Simulation summary

With r²SCAN, we obtain for MgH4C4O6 (I222) an elastic constant C44 of 29.9 GPa, an elastic constant C55 of 30.0 GPa and an elastic constant C66 of 34.6 GPa.
Calculations on Au2Pd8Ge (C2/m) with r²SCAN yield an elastic constant C46 of -14.2 GPa.
With r²SCAN, we obtain for Al9Rh2Ba (P6/mmm) an elastic constant C11 of 166 GPa, an elastic constant C12 of 63.6 GPa, an elastic constant C13 of 45.3 GPa, an elastic constant C33 of 159 GPa and an elastic constant C44 of 71.4 GPa.
With r²SCAN, we obtain for SrGeO3 (P21/c) an elastic constant C46 of -0.7 GPa.